Calculated properties

orthorhombic Ti3V2Mn3 (Immm) by r2SCAN (remark: metallic, and in good metals electrons carry most of the heat) → bulk-to-shear modulus ratio 1.43, longitudinal wave velocity 5.60 km s⁻¹, shear-wave speed c_s 3.37 km s⁻¹, average acoustic velocity 3.73 km s⁻¹, θ_D 465 K, minimum phonon thermal conductivity 1.2 W/(m K)
trigonal GeSb4Se4 (P-3m1) by HSE06 → calculated electronic band gap E_g with SOC included 0.20 eV
tetragonal YScTa (I4mm) by SevenNet-l3i5 (machine-learned potential) (remark: without LO-TO splitting) → maximum zone-center phonon frequency (no LO-TO splitting) 219 cm^-1
monoclinic Mg3Zr2TiN6 (C2/m) by HSE06+SOC → intrinsic thermopower along the most conductive direction at 900 K -422 μV/K, thermopower S at 900 K (undoped, direction of second-highest electrical conductivity) -346 μV/K, intrinsic thermopower along the third most conductive direction at 900 K -313 μV/K
CaGaO(BO3) (Ccc2), self-trapped electron by r2SCAN (remark: no self-trapped carrier was found) → E_ST 0.00 eV
monoclinic AgFe2Br8 (C2/m) by r2SCAN+U+rVV10 → CBM effective mass 8.10 mₑ
tetragonal calcium tungstate (I4_1/a), (100) in-plane biaxial strain of +3% by PBEsol → CBM effective mass 2.99 mₑ
LaW2Ge2C (P4/mmm) by r2SCAN → avg. Bader charge (La) 1.55 e, avg. Bader charge (W) 0.78 e, avg. Bader charge (Ge) -0.73 e, avg. Bader charge (C) -1.64 e